rhombohedral Li2DyNpO6 (R-3) / r²SCAN / conventional cell volume (hexagonal axes, Z = 3): 374.7 Å³
tetragonal ScAu (P4/nmm) / r²SCAN / conventional cell volume: 81.78 Å³ / number of formula units Z: 2